Simulation summary

- CaTi2O5 [#55], point defect Al_Ti, Wyckoff position 4e at (0, 0, 0.24): HSE06 (remark: further charges may be stable) (+/0) defect level above the top of the valence band 0.25 eV, donor ionization energy (+/0) 4.04 eV, acceptor ionization energy (0/−) 0.98 eV, (0/−) defect level below the bottom of the conduction band 3.31 eV